Computed values

HSE06 run on Si-I, V_Si–Te_Si (remark: shallow levels aren't counted) finished: highest stable charge = 1 e, lowest stable charge = -2 e
HSE06 run on 4H-SiC, O_i (remark: shallow levels aren't counted) finished: highest stable charge = 1 e, lowest stable charge = -2 e
HSE06 run on beta-Ga2O3 (C2/m), Fe on Ga's site next to Sn on Ga's site (remark: shallow levels aren't counted) finished: highest stable charge = 1 e, lowest stable charge = 0 e
HSE06 run on wurtzite GaN, Mg_Ga–Fe_Ga (remark: shallow levels aren't counted) finished: highest stable charge = 0 e, lowest stable charge = -1 e
HSE06 run on A-La2O3, Hf_La (remark: shallow levels aren't counted) finished: highest stable charge = 1 e, lowest stable charge = -1 e
HSE06 run on alpha-quartz GeO2 (P3_121, #152), V_O (remark: shallow levels aren't counted) finished: highest stable charge = 2 e, lowest stable charge = 0 e
HSE06 run on HfSiO4 (I4_1/amd, #141), Y_Hf (remark: shallow levels aren't counted) finished: highest stable charge = 0 e, lowest stable charge = -1 e
HSE06 run on theta-Al2O3 (C2/m), Si on Al's site next to a vacancy of Al (remark: the host may rearrange around Si_Al–v_Al(+2); shallow levels aren't counted) finished: highest stable charge = 2 e
HSE06 run on HfO2 (Pca21), Sc on Hf's site next to Si on Hf's site (remark: the host may rearrange around Sc_Hf–Si_Hf(+2); shallow levels aren't counted) finished: highest stable charge = 2 e
HSE06 run on diamond-cubic Ge (Fd-3m, #227), Sb_Ge–P_Ge (remark: shallow levels aren't counted) finished: highest stable charge = 2 e, lowest stable charge = 0 e
HSE06 run on bixbyite In2O3 (Ia-3, #206), Zn_In–Ga_In (remark: the host may rearrange around Ga_In–Zn_In(+1); shallow levels aren't counted) finished: highest stable charge = 1 e